[r²SCAN+U+rVV10] MnO2 (manganese dioxide) (R-3m): nearest neighbours (Mn–O) = 1.90 Å
[DFT (r2SCAN)] La2Rh4Ge3Si (P-4m2): nearest neighbours (Rh–Ge) = 2.46 Å, nearest neighbours (Rh–Si) = 2.46 Å, nearest neighbours (La–Ge) = 3.24 Å
[DFT (r2SCAN)] CeNi2Sn2 (I4/mmm): nearest neighbours (Ni–Sn) = 2.50 Å, nearest neighbours (Ce–Ni) = 3.41 Å
[DFT (r2SCAN)] La2Co (C2/m): nearest neighbours (Co–Co) = 2.56 Å, nearest neighbours (La–Co) = 2.59 Å
[DFT (r2SCAN)] Mg2PtSn2 (P-1): nearest neighbours (Pt–Sn) = 2.70 Å, nearest neighbours (Mg–Pt) = 2.78 Å
[r²SCAN+U] Sr2CuFeO6 (P4/mmm): nearest neighbours (Fe–O) = 1.90 Å, nearest neighbours (Cu–O) = 1.92 Å, nearest neighbours (Sr–O) = 2.67 Å
[DFT (r2SCAN)] CrMnGaC (P6_3mc): nearest neighbours (Cr–C) = 1.95 Å, nearest neighbours (Mn–C) = 2.03 Å, nearest neighbours (Cr–Ga) = 2.64 Å
[DFT (r2SCAN)] Sc2NbCo9 (R-3m): nearest neighbours (Co–Co) = 2.37 Å, nearest neighbours (Nb–Co) = 2.76 Å, nearest neighbours (Sc–Co) = 2.76 Å